C12H12N6O8 (P21/c, no. 14) by HSE06 => computed least direct gap 3.53 eV, computed band gap with spin-orbit coupling 3.49 eV
SrPb2SnTe3S (Pm, no. 6), under uniaxial strain of +2% in the [100] direction, other dimensions fixed by B3LYP => computed band gap 1.64 eV
TiPd2Au4 (C2/m, no. 12) by PET-OMAD-S (machine-learned potential) => lowest optical phonon at the zone centre (negative if imaginary) 81.16 cm⁻¹
ThCo2Ge2 (I4/mmm, no. 139) by r²SCAN => reflectance (450 nm) 41 %, reflectance (550 nm) 42 %, reflectance (633 nm) 41 %, reflectance (650 nm) 41 %
SrY2GeN4 (Cmcm, no. 63), valence-band holes by r2SCAN+SOC => highest power factor over relaxation time (300 K) 22 ×10¹⁰ W/(m K² s), highest power factor over relaxation time (600 K) 38 ×10¹⁰ W/(m K² s), highest power factor over relaxation time (900 K) 48 ×10¹⁰ W/(m K² s)
Sr4Nb2O9 (P63/m), holes by r2SCAN+SOC (remark: The holes are so heavy that they may hop rather than move in bands, which the calculation assumes) => Seebeck coefficient at 900 K (doping 1e+18 per cm³) 830 μV/K, Seebeck coefficient at 900 K (doping 1e+19 per cm³) 632 μV/K, Seebeck coefficient at 900 K (doping 1e+20 per cm³) 433 μV/K, Seebeck coefficient at 900 K (doping 1e+21 per cm³) 234 μV/K
ScZr3Al8 (R3m, no. 160) by r²SCAN => elastic constant (C11) 244 GPa, elastic constant (C12) 48.5 GPa, elastic constant (C13) 52.1 GPa, elastic constant (C33) 240 GPa, elastic constant (C44) 101 GPa, elastic constant (C14) 5.1 GPa
RhPt12In3 (P4/mmm, no. 123) by r²SCAN => magnetic moment 0.15 μB/atom
Zr6Ti4Al3Sb3 (P-62m, no. 189) by r²SCAN => field gradient Vzz (Ti) -1.45 ×10²¹ V/m², field gradient's asymmetry (Ti) 0.00, quadrupole coupling size (Ti) 8.68 MHz, highest NQR line (Ti) 1.86 MHz, field gradient Vzz (Al) 2.27 ×10²¹ V/m², field gradient's asymmetry (Al) 0.29
Sc2Mg2Ni (I4/mmm, no. 139) by r²SCAN => formation energy -0.22 eV/atom
Fe8Au (Immm, no. 71), (001)-layered antiferromagnetic order by MS-PBEl (remark: doubtful: the cells may differ in a second way, such as a distortion that only some of them made, so their differences needn't come from the stated change) => density of states within about 0.4 eV of the Fermi level 1.050 states/eV per atom, largest spin moment on one atom 2.083 μB
CaNi4Ge2 (P42/mnm, no. 136) by r²SCAN => resistivity times mean free path along worst axis 23.4 ×10⁻¹⁶ Ω m²
zincblende indium monophosphide, Sn interstitial migration, charge state 0 by RPA+ on HSE06's orbitals => migration barrier (in all three dimensions) 0.79 eV
SrMgSnCl6 (P42nm, no. 102) by r2SCAN+rVV10 => mean Bader basin volume (Sr) 18.9 Å³, mean Bader basin volume (Mg) 5.6 Å³, mean Bader basin volume (Sn) 22.6 Å³, mean Bader basin volume (Cl) 34.4 Å³
La2MgCu4Si3 (P-4m2) by r²SCAN => interband ε2 (3 eV) 13, interband ε2 (5 eV) 8.2
ScZrTaO6 (P-31c) by TPSS => electron effective mass 1.35 m_e